1. SrCuIn5 (P4mm, #99): r2SCAN meta-GGA cell volume (Z = 3) 538.4 Å³, volume per atom 25.64 Å³
2. Ag2HF3 (P-1): r2SCAN meta-GGA volume of the unit cell (Z = 2) 151.0 Å³, volume per atom 12.58 Å³
3. V5Al2C3 (R-3m, #166): GGA-PBEsol conventional cell volume (hexagonal axes) 333.5 Å³, number of atoms in the cell 30, volume per atom 11.12 Å³
4. LaScNi2Ga2 (P-3m1, #164): GGA-PBEsol volume of the conventional unit cell (Z = 1) 106.8 Å³
5. Zn15RuO12S4 (Cm, #8): r2SCAN meta-GGA unit cell volume 861.4 Å³, number of atoms in the cell 64
6. Ag2Zn7Al2 (C2/m, #12): r2SCAN meta-GGA unit-cell volume 346.3 Å³, number of formula units Z 2
7. Bi4S3Te3 (R3m, #160): MACE-MPA-0+D3(BJ) (machine-learned potential) cell volume (hexagonal axes) 886.9 Å³, number of formula units Z 3, volume per atom 29.56 Å³
8. CoPt3Cu8Al2 (Pm, #6): HSE06 hybrid DFT (remark: doubtful) unit cell volume 187.9 Å³, number of formula units Z 1
9. pyrochlore Lu2Ti2O7: HSEsol unit cell volume (88 atoms) 975.9 Å³
10. TaRu3 (P63/mmc, #194): r2SCAN+D3(BJ)-ATM cell volume V (Z = 2) 115.6 Å³
11. barite-type BaCrO4: GGA-PBEsol unit cell volume (24 atoms) 359.4 Å³, volume per atom 14.97 Å³
12. K3B2Nb3O12 (P31m): GGA-PBEsol unit cell volume 263.4 Å³, number of atoms in the cell 20, volume per atom 13.17 Å³